Calculated properties

Crystal; Symmetry; Theory; Result; measured
MnGeTe3; R-3; r2SCAN; "theoretical density 5.70 g/cm³; ΔE vs. competing phases -2 meV per atom; cohesive energy Ec 3.05 eV atom⁻¹; electronic density of states at the Fermi level N(EF) 0.42 per eV per atom"; -
MnSr₂GeO₆; Fm-3m; r²SCAN+U; "theoretical density 6.01 g/cm³; ΔE vs. competing phases 61 meV per atom"; -
SnIBr; Pnma; r2SCAN; "theoretical density 4.90 g/cm³; cohesive energy Ec 2.63 eV atom⁻¹"; -
AgTaRb₂Po₄; Fddd; r²SCAN+rVV10; "theoretical density 6.82 g/cm³; ΔE vs. competing phases 3 meV per atom; cohesive energy Ec 3.38 eV atom⁻¹"; -
Fe4F13; R-3m; r²SCAN+U; "theoretical density 3.38 g/cm³; ΔE vs. competing phases 30 meV per atom"; -
Ba2SrGa2Al2; Immm; r2SCAN; "theoretical density 4.06 g/cm³; ΔE vs. competing phases 40 meV per atom; cohesive energy Ec 3.06 eV atom⁻¹; electronic density of states at the Fermi level N(EF) 0.76 per eV per atom"; -
Er₄VHO₃(C₂O₄)₂(HPO₃)₃·8H₂O; P1; r2SCAN; "theoretical density 3.58 g/cm³; ΔE vs. competing phases 129 meV per atom"; -
PtLaSi; Imm2; r2SCAN; "theoretical density 9.58 g/cm³; cohesive energy Ec 5.93 eV atom⁻¹; electronic density of states at the Fermi level N(EF) 0.416 per eV per atom"; -
AlCuRh; F-43m; PBEsol; "theoretical density 7.238 g/cm³; avg. NN distance rNN 2.433 Å; length of lattice vector a 5.620 Å; average nearest-neighbor distance at the 4-coordinate Rh site 2.433 Å"; -
ScNa₄O₂F₃; P6₃mc; r2SCAN; "theoretical density 3.16 g/cm³; ΔE vs. competing phases 12 meV per atom; cohesive energy Ec 4.67 eV atom⁻¹"; -
CsCrF3; I4/mcm; r²SCAN+rVV10; "theoretical density 4.92 g/cm³; ΔE vs. competing phases 56 meV per atom; cohesive energy Ec 4.36 eV atom⁻¹"; -
Ru₂LaP₂; I4/mmm; PBE; "theoretical density 7.51 g/cm³; ΔE vs. competing phases -87 meV per atom; cohesive energy Ec 5.99 eV atom⁻¹; electronic density of states at the Fermi level N(EF) 0.56 per eV per atom"; -
GaAgTl₂F₆; Fm-3m; r²SCAN+rVV10; "theoretical density 7.47 g/cm³; cohesive energy Ec 3.87 eV atom⁻¹"; -
SnCu₂S₃; Cc; PBE; "theoretical density 4.60 g/cm³; ΔE vs. competing phases 18 meV per atom; cohesive energy Ec 3.57 eV atom⁻¹; electronic density of states at the Fermi level N(EF) 0.03 per eV per atom"; density = 4.708 g/cm³ (monoclinic, X-ray density)
Sn₄Ir₄Sr₃; I-43m; r2SCAN; "theoretical density 9.37 g/cm³; cohesive energy Ec 4.85 eV atom⁻¹; electronic density of states at the Fermi level N(EF) 0.69 per eV per atom"; -
ZnGeAs₂; P-4m2; r2SCAN; "theoretical density 5.31 g/cm³; cohesive energy Ec 2.97 eV atom⁻¹; electronic density of states at the Fermi level N(EF) 0.02 per eV per atom"; ZnGeAs2 (chalcopyrite, I-42d): density = 5.327 g/cm³ (X-ray)